{"compound": "As2Cd", "space_group": "No. 98", "method": "r2SCAN", "conventional cell volume (12 atoms) [Å³]": 305.5, "volume per atom [Å³]": 25.46}
{"compound": "GeP", "space_group": "No. 107", "method": "r2SCAN+D4", "conventional cell volume (Z = 6) [Å³]": 212.2}
{"compound": "C2La2Rh3", "space_group": "No. 194", "method": "r2SCAN", "conventional cell volume [Å³]": 222.2, "number of formula units Z": 2}
{"compound": "Suzuki phase Br8Li6Mg", "method": "r2SCAN", "conventional cell volume (60 atoms) [Å³]": 1324}
{"compound": "Au3Pt5", "space_group": "No. 65", "method": "r2SCAN", "conventional cell volume [Å³]": 257.1, "number of formula units Z": 2}
{"compound": "Al28Ta", "space_group": "No. 217", "method": "r2SCAN", "conventional cell volume (Z = 2) [Å³]": 940.2}
{"compound": "Ge3Rh5", "space_group": "No. 55", "method": "HSE06", "conventional cell volume (Z = 2) [Å³]": 223.3, "volume per atom [Å³]": 13.96}
{"compound": "IrNbPt", "space_group": "No. 44", "method": "r2SCAN", "conventional cell volume [Å³]": 93.66, "number of atoms in the cell": 6}
{"compound": "Hf3O", "space_group": "No. 182", "method": "MACE-MPA-0 (machine-learned potential)", "conventional cell volume (Z = 2) [Å³]": 137.5, "volume per atom [Å³]": 17.19}
{"compound": "AlLaLu5O12Sc", "space_group": "No. 8", "method": "PBEsol", "conventional cell volume [Å³]": 521.3, "number of atoms in the cell": 40, "volume per atom [Å³]": 13.03}
{"compound": "CoGeMnTi", "space_group": "No. 131", "method": "r2SCAN", "conventional cell volume (Z = 2) [Å³]": 103.4}
{"compound": "PdRuSc2", "space_group": "No. 123", "method": "r2SCAN", "conventional cell volume (Z = 1) [Å³]": 67.91}